First-principles data

r²SCAN gives Hf4NiN2 (Cmcm) a states at Fermi level with spin-orbit coupling of 0.49 per eV per atom and a cohesive energy with spin-orbit coupling of 6.78 eV/atom.
r²SCAN gives Nb6C3N (R3) an electrons per atom (filled shells, Nb 4d) of 3.9, a band centre from the Fermi level (filled shells, Nb 4d) of -3.10 eV, an electrons per atom (filled shells, C 2p) of 3.2, a band centre from the Fermi level (filled shells, C 2p) of -4.27 eV, an electrons per atom (filled shells, N 2p) of 4.0 and a band centre from the Fermi level (filled shells, N 2p) of -5.80 eV.